Calculated properties

With DFT-PBEsol, we obtain for Ti₂CSi MAX phase ((0001) biaxial strain, ε = +1.5%) a strain energy per atom of 5.905 meV/atom and an average in-plane stress (tensile positive) of 4.827 GPa.
Calculations on Nb₁₄WSb in #65 with DFT-r2SCAN yield an EFG Vzz (W) of 28.2 ×10²¹ V/m², a ηQ(W) of 0.13, an EFG Vzz (Sb) of 7.29 ×10²¹ V/m², a ηQ(Sb) of 0.89, a Sb quadrupolar coupling constant CQ (absolute value) of 95.7 MHz and a highest nuclear quadrupole resonance frequency of antimony of 25.8 MHz.
Calculations on YIn₂Te₄ in #166 with r²SCAN+rVV10 yield a computed Eg of 0.00 eV.
Calculations on Y₂Cu₂O₅ in #62 with DFT-r2SCAN yield an avg. Bader vol. (Y) of 12.3 Å³, an avg. Bader vol. (Cu) of 14.1 Å³ and an avg. Bader vol. (O) of 14.2 Å³.
Calculations on (HCl)(HI) in Cm with r²SCAN+rVV10 shifted to the HSE06 gap yield an E_onset (direct absorption, α = 1/μm) of 5.58 eV, a computed absorption onset relative to the band gap of 0.65 eV, an E_onset (direct absorption, α = 10/μm) of 6.27 eV, a direct-transition absorption coefficient α(589 nm) of 0.00 per μm and a photovoltaic efficiency limit of a 0.5 μm film from direct optical transitions of 0.0 %.
With r²SCAN+U+rVV10, we obtain for the (100) surface of CsFeCl4 in Pnma (ending in Cl over Cs) an outward relaxation of surface Cl atoms relative to the slab center of 0.02 Å.
With r²SCAN+rVV10, we obtain for Rb₂MgPaSe₄ in #10 an EFG Vzz (Mg) of 0.39 ×10²¹ V/m², a ηQ(Mg) of 0.93, a Mg quadrupolar coupling constant CQ (absolute value) of 1.86 MHz and a highest nuclear quadrupole resonance frequency of magnesium of 0.499 MHz.
Calculations on a Ga antisite on the In site (GaIn) in AgCuInGaTe₄ in #82 (at the allowed chemical potentials that minimize its formation energy) with r²SCAN+rVV10 with HSE06 band edges yield a formation energy E_f of the defect with charge 0 for a Fermi level at the top of the valence band of 0.05 eV.
With DFT-r2SCAN, we obtain for a (110) slab of CV₂ (about 7 Å thick, with titanium in place of the outermost vanadium) a WF of 2.75 eV.
With DFT-r2SCAN, we obtain for the (10-17) surface of Y4Mg3O9 in R32 a surface energy γ of 1.04 J m-2.
With r²SCAN+rVV10, we obtain for K₃SbSe₃S in #161 a K 3p orbital occupancy per atom of 6.0, a centroid of the occupied K 3p PDOS (E_VBM = 0) of -12.96 eV, a Sb 5s orbital occupancy per atom of 1.4, a centroid of the occupied Sb 5s PDOS (E_VBM = 0) of -9.91 eV, a Sb 5p orbital occupancy per atom of 2.6 and a Se 4p orbital occupancy per atom of 4.8.
Calculations on SrCrO₂ in #123 ((100) biaxial strain, ε = +2%) with PBEsol+DMFT yield a largest long-lived d-shell local moment in the paramagnetic state of 3.827 μ_B and a highest instantaneous on-site magnetic moment of the d electrons of 3.900 μ_B.
Calculations on Ba₆Ag₅Sn in #71 with DFT-r2SCAN yield an EFG Vzz (Sn) of 5.45 ×10²¹ V/m² and a ηQ(Sn) of 0.93.
With r²SCAN with HSE06 band edges, we obtain for K on Ba's site in BaSi7N10 in Pc (remark: further charges may be stable) an emission FWHM at room temperature for electron capture in charge state 0 of 0.67 eV.
Calculations on AsTeSe in #12 with DFT-HSE06 yield a computed Eg of 0.44 eV.
With r²SCAN+rVV10, we obtain for K₄As₃ in #63 an electron effective mass along the a axis of 0.28 m₀, a conduction-band effective mass along c of 1.4 m₀ and a b-axis electron effective mass of 15 m₀.
Calculations on Ca2TaTiO6 in R3 with DFT-PBEsol yield an enthalpy of formation of -3.12 eV/atom.
With DFT-r2SCAN, we obtain for ordered Cd₀.₂₅Zn₀.₇₅O in #115 ((001) biaxial strain, ε = -2.25%) a median optical excitation energy of 5.207 eV, a strain energy per atom of 3.772 meV/atom and an average in-plane stress (tensile positive) of -2.087 GPa.
Calculations on Y₂FePdC in #123 with DFT-r2SCAN yield a reflectance at 450 nm of 41 %, a reflectance at 550 nm of 49 %, a reflectance at 633 nm of 49 % and a reflectance at 650 nm of 49 %.
Calculations on NaCaInBr₆ in #163 with r²SCAN+rVV10 yield a computed direct band gap of 3.11 eV.
With r²SCAN+U, we obtain for MnHfO₄ in #13 an EFG Vzz (Mn) of 2.22 ×10²¹ V/m², a ηQ(Mn) of 0.07, a Mn quadrupolar coupling constant CQ (absolute value) of 17.7 MHz, a highest nuclear quadrupole resonance frequency of manganese of 5.31 MHz, an EFG Vzz (Hf) of -27.6 ×10²¹ V/m² and a ηQ(Hf) of 0.67.
Calculations on a substitutional Nb impurity at the W site (NbW) (site 1 of 3) in Ta₃W₃Mo in #8 (1 of 12 replaced) with DFT-HSE06 yield a substitution energy of 0.01 eV.
With DFT-r2SCAN, we obtain for ScHf₂ZnN in #123 a computed Eg of 0.00 eV.
With DFT-r2SCAN, we obtain for Ba₂PdPt₃Ga₄ in #115 a bulk modulus B of 88 GPa.